Calculated properties

r2SCAN+DMFT at 600 K predicts that ScCrO4 in I41/amd (double counting: following, bands: r2scan, kelvin: 600) has a magnetic ions' share of the states at the poorer edge of that gap of 0.00 %.